First-principles data

We ran DFT (PBE) on Li2YCuAs2 in P3m1 and found that its density is 5.18 g/cc, its energy above the lowest-energy combination of other phases is -9 meV per atom, its cohesive energy is 3.69 eV/atom and its D(E$_F$) is 0.02 per eV per atom. We ran r2SCAN meta-GGA on Rb$_2$CuTaSe$_4$ in Fddd and found that its enthalpy of formation is -1.14 eV/atom. When KSb(BO$_3$)$_2$ in P-3 is calculated with r2SCAN meta-GGA, the calculated E$_g$ is 3.90 eV. We ran a calculation of effective masses (r2SCAN on HSE06's structure, without spin-orbit coupling) on NaGeSbO$_5$ in C2/c and found that its effective hole mass m$_h$* along the direction of smallest mass is 1.93 m_e, its highest hole effective mass in any crystal direction is 6.72 m_e, its energy separation between the highest and second-highest valence bands at the VBM k-point is 0.40 eV, its closest approach in energy of the next band to the lowest conduction band in the vicinity of the CBM is 2.85 eV and its smallest energy separation to the next band among states near the valence band maximum is 0.24 eV. We ran r2SCAN+U on BaY$_2$NiO$_5$ in Immm and found that its density is 6.11 g/cc and its energy above the lowest-energy combination of other phases is 0 meV per atom. When Cr3V5O16 in P1 is calculated with r2SCAN+U, the magnetic moment per atom is 0.46 μB per atom. We ran DFT (PBEsol) on SmMnCoSiC in C2/m and found that its enthalpy of formation is -0.55 eV/atom. When Cs₂PdI₆ in I4/mmm is calculated with r2SCAN meta-GGA, the average volume per atom is 42.6 Å^3/atom. We ran r2SCAN meta-GGA on Na$_3$Cu$_2$OsO$_6$ in C2/m and found that its enthalpy of formation is -1.30 eV/atom. When inverse spinel nickel manganite in Imma is calculated with r2SCAN+U, the density is 5.21 g/cc. When Dy$_2$O$_2$IBr in P4mm is calculated with rev-vdW-DF2 (remark: 4f levels left out), the calculated band gap of the free-standing monolayer is 3.49 eV. We ran DFT (PBE) on φ-AgIn$_2$ and found that its enthalpy of formation is -0.03 eV/atom.